Simulation summary

Calculations on Co2F7 (space group P-1) with r²SCAN+U yield a ΔEf of -1.84 eV per atom.

Calculations on LaLuSe3 (space group Cmcm) with r²SCAN+rVV10 yield a ΔEf of -2.25 eV per atom.

Calculations on Cs2LiAgPo2 (space group P-4m2) with r²SCAN+rVV10 yield a compression modulus of 19 GPa.

Calculations on MoO(P2O7) (space group P1) with r²SCAN+U yield a density ρ of 3.12 g cm⁻³ and an energy above the lowest-energy combination of other phases of 20 meV atom⁻¹.